[r2SCAN] Mn3GeO6 in R3, rhombohedral (remark: the magnetic order is undecided): total magnetic moment = 0.00 μB/formula unit